Computed values

We ran r²SCAN on orthorhombic RbZnBrCl2 [Pnma, orthorhombic] and found that its D_calc is 3.30 g cm⁻³, its decomposition energy ΔE_d (compound minus competing phases) is 22 meV per atom and its E_coh is 2.88 eV/atom. We ran r2SCAN+rVV10 and r2SCAN on orthorhombic Y3AlSe6 [Cmc2_1, orthorhombic] and found that its electron Fröhlich parameter α_e is 1.40, its electron polaron binding energy is 42 meV, its polaron effective mass m*_p (electron) is 0.87 m_e and its average LO phonon energy is 29 meV. When orthorhombic LiPbCrO4 [Imma, orthorhombic] is calculated with r2SCAN+U, the zz component of the Cr electric-field-gradient tensor in its principal axis system is -1.08 ×10²¹ V/m², the asymmetry parameter of the electric field gradient at Cr is 0.38, the magnitude of e²qQ/h at the Cr site is 3.91 MHz and the highest ν_NQR(Cr) is 2.00 MHz. We ran r²SCAN on La3NiInS7 [P63] and found that its E_hull is 8 meV per atom, its E_coh is 5.11 eV/atom and its D_calc is 4.78 g cm⁻³. We ran r2SCAN+rVV10 on NbTeSeI2 [C2/m] and found that its average electron effective mass is 0.68 m_e. We ran r2SCAN+U on cubic Cs2NaFeF6 [Fm-3m, cubic] and found that its Cs 5p PDOS per atom integrated over occupied states is 5.9, its occupied Cs 5p band center relative to the valence band maximum is -4.64 eV, its Fe 3d PDOS per atom integrated over occupied states is 5.5, its occupied Fe 3d band center relative to the valence band maximum is -4.91 eV, its F 2p PDOS per atom integrated over occupied states is 5.8 and its occupied F 2p band center relative to the valence band maximum is -1.64 eV. When monoclinic Ba2TiSe4 [P2_1/m, monoclinic] is calculated with r2SCAN+rVV10, the electron effective mass along b is 1.1 m_e, the electron m* at 9° relative to the c axis is 1.7 m_e and the effective mass of conduction electrons along a direction inclined 9° to the reciprocal lattice vector a* is 10 m_e. When MgNiO2 [P4/mmm] (at 600 K) is calculated with r2SCAN+U, the lattice thermal conductivity along the a axis is 20 W/(m·K), the lattice thermal conductivity along the b axis is 20 W/(m·K) and the lattice thermal conductivity along the c axis is 18 W/(m·K).